First-principles data

| Formula | Symmetry | Method | Result |
|---|---|---|---|
| MgHf4Co5 | P4/mmm | r2SCAN | unit cell volume (10 atoms) 149.8 Å³ |
| Cr2NbN3 | Immm | vdW-DF-cx | volume of the conventional unit cell (Z = 2) 112.3 Å³ |
| spinel MgRh2O4 | Fd-3m | HSE06 | conventional cell volume (Z = 8) 616.0 Å³; volume per atom 11.00 Å³ |
| Sc2NiAg | P4/mmm | PBEsol | volume of the conventional unit cell 69.06 Å³; number of formula units Z 1; volume per atom 17.27 Å³ |
| Na2TiSe3 | Imm2 | PBEsol | volume of the conventional unit cell 358.0 Å³; number of formula units Z 2 |
| Cu4In7Sb | R3m | SevenNet-0 (machine-learned potential) | cell volume (hexagonal axes, 36 atoms) 800.4 Å³ |
| Cd2TeSe | Pmc21 | bond-order (force field) | unit cell volume 245.1 Å³; number of formula units Z 2 |
| Li2AgPb | F-43m | r2SCAN | volume of the conventional unit cell 300.2 Å³; number of formula units Z 4 |
| MgZnAl2As2Te2 | Pmc21 | r2SCAN | unit cell volume 425.1 Å³; number of formula units Z 2 |
| gallium niobate (GaNbO4) | Cmmm | LDA | unit cell volume (Z = 2) 127.8 Å³ |
| Pd8Cd5Au3Bi2 | Cm | PBEsol | cell volume 624.5 Å³; number of atoms in the cell 36 |
| ScHf4Cu | P4/mmm | MS0 | conventional cell volume (Z = 1) 123.1 Å³; volume per atom 20.52 Å³ |
| Ga4P3Bi | I-42m | PET-OMAD-S (machine-learned potential) | unit cell volume 358.1 Å³; number of formula units Z 2 |
| Pd5Au | P4/mmm | r2SCAN | cell volume (6 atoms) 92.10 Å³; volume per atom 15.35 Å³ |
| Li2ErTmS4 | P2/m | r2SCAN | unit cell volume 158.4 Å³; number of formula units Z 1 |
| rutile iridium oxide | - | optB88-vdW | unit-cell volume 65.21 Å³; number of atoms in the cell 6 |